Simulation summary

r2SCAN0 gives cubic Mg$_7$Sc$_{16}$SbO$_{32}$ (P-43m, No. 215) a conventional cell volume of 670.9 Å³ and a number of formula units Z of 1.
r²SCAN predicts that tetragonal YIr$_2$Si$_2$ (I4/mmm, No. 139) has a unit cell volume of 163.9 Å³ and a number of formula units Z of 2.
r²SCAN predicts that orthorhombic Y$_2$HfO$_5$ (Pnma, No. 62) has a unit cell volume of 374.1 Å³ and a number of atoms in the cell of 32.
PBE+D3(BJ) gives TaMoSe3Te (P3m1) a volume of the conventional unit cell of 129.2 Å³ and a number of atoms in the cell of 6.
r2SCAN+rVV10 gives monoclinic NiRe$_2$O$_8$ (C2/m, No. 12) a unit cell volume (22 atoms) of 312.0 Å³.
MACE-MPA-0 (machine-learned potential) predicts that orthorhombic Fe$_3$Co$_2$Ni (Cmmm, No. 65) (remark: doubtful: it relaxed to a cell whose proportions differ from the given one's by over 8%) has a volume of the conventional unit cell (12 atoms) of 140.2 Å³.
PET-MAD-S 1.6 (machine-learned potential) predicts that tetragonal CaRh$_2$Al$_2$ (P4/nmm, No. 129) has a unit cell volume (Z = 2) of 181.0 Å³ and a volume per atom of 18.10 Å³.
r2SCAN+rVV10 predicts that tetragonal Ba$_4$ZrAs$_4$ (P4$_2$/nmc, No. 137) has a unit cell volume of 633.1 Å³ and a number of atoms in the cell of 18.
r²SCAN predicts that monoclinic Cs$_6$InAs$_3$ (P2$_1$/m, No. 11) has a cell volume of 814.6 Å³ and a number of atoms in the cell of 20.
r²SCAN predicts that monoclinic Pd$_3$C$_2$ (C2/m, No. 12) has a unit-cell volume (Z = 28) of 1805 Å³ and a volume per atom of 12.89 Å³.
r²SCAN predicts that monoclinic Ba$_9$P$_4$Br$_6$ (C2/m, No. 12) has a cell volume V of 1506 Å³ and a number of formula units Z of 2.
r2SCAN+rVV10 gives orthorhombic Au$_2$O(TeO$_3$)$_2$ (Pba2, No. 32) a unit cell volume (Z = 2) of 324.3 Å³.
r²SCAN gives monoclinic TaNbO$_5$ (P2$_1$/m, No. 11) a cell volume (Z = 2) of 194.6 Å³.
r²SCAN gives rhombohedral SbBr$_3$ (R-3c, No. 167) a unit cell volume (hexagonal axes) of 794.6 Å³ and a number of atoms in the cell of 24.
GGA-PBEsol gives tetragonal SrLaAu$_4$Sn$_4$ (P4mm, No. 99) a volume of the unit cell of 242.0 Å³ and a number of formula units Z of 1.
OFR2 gives hexagonal AuZn$_2$Al$_6$ (P-62m, No. 189) a cell volume (9 atoms) of 146.4 Å³ and a volume per atom of 16.27 Å³.
PET-MAD-S 1.6 (machine-learned potential) predicts that LaAgCuAl3 (P-6m2) has a cell volume of 112.4 Å³ and a number of formula units Z of 1.
PBEsol+D3 gives NaZnSO4F (C2/c) a unit cell volume (32 atoms) of 362.2 Å³ and a volume per atom of 11.32 Å³.
MACE-MPA-0 (machine-learned potential) gives cubic Zr$_2$Ag$_3$PdSn$_2$ (Pn-3m, No. 224) a unit cell volume of 310.4 Å³, a number of formula units Z of 2 and a volume per atom of 19.40 Å³.
r²SCAN predicts that ClO₄Sb₂Yb (P4/mmm, no. 123) has a cell volume (Z = 1) of 123.0 Å³.
optB86b-vdW predicts that (NO2)PF6 (C2/m) has a volume of the conventional unit cell (20 atoms) of 244.8 Å³.
PET-OMAD-S (machine-learned potential) predicts that monoclinic Ba$_2$Mg$_4$BiAs$_3$ (Cm, No. 8) has a volume of the conventional unit cell of 563.6 Å³ and a number of atoms in the cell of 20.
PBEsol+U+D3 predicts that rhombohedral AgCu$_3$O$_2$ (R-3m, No. 166) has a unit-cell volume (hexagonal axes) of 246.6 Å³, a number of atoms in the cell of 18 and a volume per atom of 13.70 Å³.
r2SCAN+rVV10 predicts that tetragonal AgI (P4/nmm, No. 129) has a volume of the unit cell (4 atoms) of 124.3 Å³.